LiNa3P2O7 (space group C222_1) was studied in r2SCAN, where its energy above the hull (EAH) equals 0.0 meV per atom, its atomisation energy per atom equals 4.88 eV per atom and its density equals 2.72 g/cm^3.

Within r2SCAN, KLiBe2F6 (space group C2/c) is found to have a theoretical energy band gap of 8.7 eV.